DFT results

| compound | symmetry | functional | result |
|---|---|---|---|
| Ba3P2 | I-42d | the study of doping limits (r²SCAN, against HSE06's band edges) | n-type doping limit below the CBM -0.37 eV; EF − EV at the p-type doping limit 0.36 eV |
| Zn2Sn2Sb3P | C2 | the study of doping limits (r²SCAN, against HSE06's band edges) | n-type doping limit below the CBM -0.04 eV; EF − EV at the p-type doping limit -0.31 eV |
| CuAlO2 | I-42d | the study of doping limits (r²SCAN, against HSE06's band edges) | n-type doping limit below the CBM 1.01 eV; EF − EV at the p-type doping limit 0.05 eV; doping limit (lesser of n-type and p-type) 0.05 eV |
| Cd4TeSe3 | Pmm2 | the study of doping limits (r²SCAN+rVV10, against HSE06's band edges) | n-type doping limit below the CBM -0.74 eV; EF − EV at the p-type doping limit -0.19 eV; larger of the doping-limit offsets EC − E_lim(n) and E_lim(p) − EV -0.19 eV |